Computed values

With r²SCAN+rVV10, we obtain for Bi5SeY6 (space group C2/m) an ε_2^inter(3 eV) of 12 and an ε_2^inter(5 eV) of 9.5.
Calculations on Ni2Sn2Y (space group C2/m) with r²SCAN yield an ε_2^inter(0.5 eV) of 50, an ε_2^inter(0.75 eV) of 34, an ε_2^inter(1 eV) of 19, an ε_2^inter(1.25 eV) of 14, an ε_2^inter(1.5 eV) of 12 and an ε_2^inter(2 eV) of 12.
With r²SCAN, we obtain for ordered RuGe0.5Si0.5 (space group P4/mmm) an ε_2^inter(0.5 eV) of 28, an ε_2^inter(0.75 eV) of 12, an ε_2^inter(1 eV) of 8.8, an ε_2^inter(1.25 eV) of 11, an ε_2^inter(1.5 eV) of 15 and an ε_2^inter(2 eV) of 14.
Calculations on Ge3Y2Zn6 (space group P-62m) with r²SCAN yield an ε_2^inter(0.5 eV) of 6.0, an ε_2^inter(0.75 eV) of 9.7, an ε_2^inter(1 eV) of 23, an ε_2^inter(1.25 eV) of 22, an ε_2^inter(1.5 eV) of 25 and an ε_2^inter(2 eV) of 39.
With r²SCAN, we obtain for AlPt2Sc4 (space group R-3m) an ε_2^inter(0.5 eV) of 53, an ε_2^inter(0.75 eV) of 37, an ε_2^inter(1 eV) of 27, an ε_2^inter(1.25 eV) of 23, an ε_2^inter(1.5 eV) of 19 and an ε_2^inter(2 eV) of 14.
With r²SCAN, we obtain for AcAl4PtSi2 (space group P4/mmm) an ε_2^inter(0.5 eV) of 34, an ε_2^inter(0.75 eV) of 22, an ε_2^inter(1 eV) of 19, an ε_2^inter(1.25 eV) of 22, an ε_2^inter(1.5 eV) of 23 and an ε_2^inter(2 eV) of 26.
With r²SCAN, we obtain for YScPd (space group Pnma) an ε_2^inter(3 eV) of 8.6 and an ε_2^inter(5 eV) of 9.1.
Calculations on V4ZnAl (space group P4/mmm) with r²SCAN yield an ε_2^inter(0.5 eV) of 38, an ε_2^inter(0.75 eV) of 40, an ε_2^inter(1 eV) of 37, an ε_2^inter(1.25 eV) of 30, an ε_2^inter(1.5 eV) of 30 and an ε_2^inter(2 eV) of 27.
Calculations on Br6SiTb4 (space group Pbam) with r²SCAN+rVV10 yield an ε_2^inter(3 eV) of 2.5 and an ε_2^inter(5 eV) of 2.6.
With r²SCAN, we obtain for B2CaIr2Rh (space group Cmmm) an ε_2^inter(3 eV) of 13 and an ε_2^inter(5 eV) of 8.5.
Calculations on AuTa8 (space group I4/mmm) with r²SCAN yield an ε_2^inter(3 eV) of 14 and an ε_2^inter(5 eV) of 14.
With r²SCAN, we obtain for AgIn3La2Pt2Y (space group Amm2) an ε_2^inter(0.5 eV) of 40, an ε_2^inter(0.75 eV) of 26, an ε_2^inter(1 eV) of 29, an ε_2^inter(1.25 eV) of 34, an ε_2^inter(1.5 eV) of 33 and an ε_2^inter(2 eV) of 16.
With r²SCAN, we obtain for Ba2Cu2Zn3 (space group C2/m) an ε_2^inter(0.5 eV) of 72, an ε_2^inter(0.75 eV) of 54, an ε_2^inter(1 eV) of 38, an ε_2^inter(1.25 eV) of 29, an ε_2^inter(1.5 eV) of 21 and an ε_2^inter(2 eV) of 13.
With r²SCAN, we obtain for TbCo2B2 (space group I4/mmm) an ε_2^inter(0.5 eV) of 19, an ε_2^inter(0.75 eV) of 19, an ε_2^inter(1 eV) of 30, an ε_2^inter(1.25 eV) of 26, an ε_2^inter(1.5 eV) of 18 and an ε_2^inter(2 eV) of 16.
Calculations on Ta13W3 (space group Amm2) with r²SCAN yield an ε_2^inter(3 eV) of 17 and an ε_2^inter(5 eV) of 16.
Calculations on SrLa2Au (space group P4mm) with r²SCAN yield an ε_2^inter(0.5 eV) of 65, an ε_2^inter(0.75 eV) of 37, an ε_2^inter(1 eV) of 33, an ε_2^inter(1.25 eV) of 33, an ε_2^inter(1.5 eV) of 28 and an ε_2^inter(2 eV) of 16.
Calculations on Nb6PdRh (space group I4/mmm) with r²SCAN yield an ε_2^inter(3 eV) of 18 and an ε_2^inter(5 eV) of 14.
Calculations on RuSb2Sc6 (space group P-62m) with r²SCAN yield an ε_2^inter(3 eV) of 15 and an ε_2^inter(5 eV) of 8.5.
Calculations on CaScTiPt2 (space group I-4m2) with r²SCAN yield an ε_2^inter(0.5 eV) of 63, an ε_2^inter(0.75 eV) of 38, an ε_2^inter(1 eV) of 21, an ε_2^inter(1.25 eV) of 16, an ε_2^inter(1.5 eV) of 14 and an ε_2^inter(2 eV) of 15.
Calculations on EuGeKS4 (space group P21) with r²SCAN+rVV10 yield an ε_2^inter(0.5 eV) of 5.7, an ε_2^inter(0.75 eV) of 3.8, an ε_2^inter(1 eV) of 3.0, an ε_2^inter(1.25 eV) of 2.3, an ε_2^inter(1.5 eV) of 1.2 and an ε_2^inter(2 eV) of 0.77.
With r²SCAN, we obtain for Ti3TaC (space group C2/m) an ε_2^inter(3 eV) of 14 and an ε_2^inter(5 eV) of 11.
With r²SCAN, we obtain for Au3MgSr2Zn4 (space group P-4m2) an ε_2^inter(0.5 eV) of 71, an ε_2^inter(0.75 eV) of 45, an ε_2^inter(1 eV) of 30, an ε_2^inter(1.25 eV) of 24, an ε_2^inter(1.5 eV) of 21 and an ε_2^inter(2 eV) of 13.
With r²SCAN, we obtain for AgLa3Mg2 (space group Cmmm) an ε_2^inter(3 eV) of 8.5 and an ε_2^inter(5 eV) of 4.0.
Calculations on Hf2ReRh (space group Fm-3m) with r²SCAN yield an ε_2^inter(3 eV) of 15 and an ε_2^inter(5 eV) of 13.
With r²SCAN, we obtain for Pd5CuAu4 (space group P4/mmm) an ε_2^inter(3 eV) of 11 and an ε_2^inter(5 eV) of 5.1.
Calculations on Ga6GeMg2 (space group Immm) with r²SCAN yield an ε_2^inter(3 eV) of 9.1 and an ε_2^inter(5 eV) of 1.7.
Calculations on CaYRhPt (space group P4mm) with r²SCAN yield an ε_2^inter(3 eV) of 6.4 and an ε_2^inter(5 eV) of 8.9.
With r²SCAN, we obtain for Sr2ZnGa (space group Fm-3m) an ε_2^inter(3 eV) of 3.9 and an ε_2^inter(5 eV) of 5.0.
With r²SCAN, we obtain for AlGa5Y (space group P4/mmm) an ε_2^inter(3 eV) of 11 and an ε_2^inter(5 eV) of 4.3.
Calculations on MgNiZn3 (space group P1) with r²SCAN yield an ε_2^inter(0.5 eV) of 93, an ε_2^inter(0.75 eV) of 59, an ε_2^inter(1 eV) of 40, an ε_2^inter(1.25 eV) of 31, an ε_2^inter(1.5 eV) of 28 and an ε_2^inter(2 eV) of 25.
Calculations on RhZnGe (space group P4/nmm) with r²SCAN yield an ε_2^inter(0.5 eV) of 42, an ε_2^inter(0.75 eV) of 22, an ε_2^inter(1 eV) of 30, an ε_2^inter(1.25 eV) of 24, an ε_2^inter(1.5 eV) of 14 and an ε_2^inter(2 eV) of 8.3.
With r²SCAN, we obtain for AlTa5 (space group Cmmm) an ε_2^inter(3 eV) of 13 and an ε_2^inter(5 eV) of 14.